DFT results

Y-Ni-Ag compound Y2NiAg (P4/mmm, tetragonal) / r²SCAN / 4d-projected electron count per Y site in the occupied bands 2.2 / centroid of the occupied Y 4d PDOS (EF = 0) -1.95 eV / 3d-projected electron count per Ni site in the occupied bands 8.9 / centroid of the occupied Ni 3d PDOS (EF = 0) -1.81 eV / 4d-projected electron count per Ag site in the occupied bands 9.7 / centroid of the occupied Ag 4d PDOS (EF = 0) -5.25 eV
Sr-Cu-Zn compound Sr3Cu4Zn4 (Immm, orthorhombic) / r²SCAN / 3d-projected electron count per Cu site in the occupied bands 9.9 / centroid of the occupied Cu 3d PDOS (EF = 0) -3.02 eV / 3d-projected electron count per Zn site in the occupied bands 10 / centroid of the occupied Zn 3d PDOS (EF = 0) -7.42 eV